According to r2SCAN, mullite-type Bi2Ga4O9 has a unit-cell volume (Z = 2) of 390.9 Å³.
At the r2SCAN+D3(BJ) level, S2 Se2 Ti1 W1 in P-3m1 shows a volume of the unit cell (12 atoms) of 237.9 Å³ and a volume per atom of 19.82 Å³.
According to LDA, alpha-MoO3 in Pnma has a volume of the conventional unit cell of 190.0 Å³, a number of formula units Z of 4 and a volume per atom of 11.88 Å³.
According to MACE-MPA-0 (machine-learned potential), C1 Fe2 in I4/mcm has a unit-cell volume (Z = 4) of 103.4 Å³.
According to SCAN+rVV10, ordered Hg0.5Zn0.5Se in I-42d has a unit cell volume of 405.1 Å³ and a number of atoms in the cell of 16.
According to r2SCAN+rVV10, NbWS5 in P-1 has a cell volume (Z = 8) of 1076 Å³.
According to r2SCAN, In4 Mg9 in I4/m has a cell volume of 584.0 Å³ and a number of formula units Z of 2.
According to PET-OMat-S (machine-learned potential), Si4 Ti1 V1 in Amm2 has a cell volume (12 atoms) of 164.8 Å³.